[r²SCAN+D3(BJ)] C12H8AuN5O3 (space group C2): m_e* = 3.52 m₀
[AM05] Cs2TlCl3 (space group Immm): m_e* = 0.71 m₀
[r²SCAN+rVV10] Zn2PdCl8 (space group C2/m): m_e* = 19.00 m₀
[r²SCAN] rhombohedral Ga2Mg3O6 (space group R3m): m_e* = 0.31 m₀
[r²SCAN] cubic AlV3 (space group Fm-3m): m_e* = 0.47 m₀
[r²SCAN-L] orthorhombic Al2InN6Sc3 (space group Amm2) (remark: doubtful): m_e* = 0.38 m₀
[HSE] monoclinic CdMgTe3Zn (space group Cm): m_e* = 0.14 m₀
[r²SCAN] SrP7 (space group P21/c): m_e* = 0.92 m₀
[r²SCAN+rVV10] trigonal ordered CdTe0.2Se0.8 (space group P3m1): m_e* = 0.11 m₀
[r²SCAN+rVV10] monoclinic ordered Rb0.5Na0.5TlCl2 (space group P2/m): m_e* = 0.80 m₀
[TASK] rhombohedral Cr2MgO6Sn (space group R3): m_e* = 1.49 m₀
[GGA-PBEsol] tetragonal ordered Hg0.2Zn0.8S (space group I-4): m_e* = 0.14 m₀
[GGA-PBEsol] Cs2Au2Te5Se (space group C2): m_e* = 0.16 m₀
[r²SCAN+U+rVV10] rhombohedral Br8MnNa3Tl3 (space group R-3m): m_e* = 0.60 m₀
[r²SCAN+U] AmVSiO5 (space group P-1): m_e* = 12.00 m₀
[r²SCAN] Hf15SiO32 (space group P1): m_e* = 7.10 m₀
[revTPSS] LiMg2NTe (space group P4/mmm): m_e* = 0.15 m₀
[r²SCAN+U] orthorhombic CaMnO12Sr3Ti3 (space group Pma2): m_e* = 0.68 m₀
[HSEsol] orthorhombic Au2KPSe4 (space group I222): m_e* = 0.67 m₀
[r²SCAN] tetragonal ordered Cd0.2Mg0.8O (space group I4/mmm): m_e* = 0.37 m₀
[r²SCAN] orthorhombic Ag2CdS2Se2Si (space group Fmm2): m_e* = 0.16 m₀
[r²SCAN] tetragonal Cs4F5Tl (space group I4): m_e* = 1.80 m₀
[WC] cubic Ba2HfO6Pt (space group Fm-3m) (remark: doubtful): m_e* = 0.48 m₀
[r²SCAN] orthorhombic O8S2Zr (space group Pnma): m_e* = 1.90 m₀
[r²SCAN] Na2Cd2IrO6 (space group C2/m): m_e* = 1.50 m₀
[r²SCAN+rVV10] Cs3NbOS3 (space group R3m): m_e* = 1.80 m₀
[r²SCAN] orthorhombic AgAlSSe (space group I2_12_12_1): m_e* = 0.22 m₀
[r²SCAN] tetragonal ordered Ba0.5Sr0.5H2 (space group P4/mmm): m_e* = 0.55 m₀
[GGA-PBEsol] trigonal CaCl6SbTl (space group P312): m_e* = 1.20 m₀
[r²SCAN+rVV10] monoclinic Cl6HIrRb (space group Pm): m_e* = 4.40 m₀
[GGA-PBEsol] trigonal Bi2CaO6 (space group P-31m): m_e* = 0.33 m₀
[r²SCAN+rVV10] tetragonal Ca3Cl10Cs4 (space group I4/mmm): m_e* = 0.58 m₀